{"compound": "BeMg₂ZnTe₄", "space_group": "P4̄2m", "method": "DFT (PBEsol)", "unit cell volume (8 atoms) [Å³]": 231.5}
{"compound": "AuSnBi", "space_group": "P3m1", "method": "DFT (PBEsol)", "conventional cell volume (3 atoms) [Å³]": 77.88}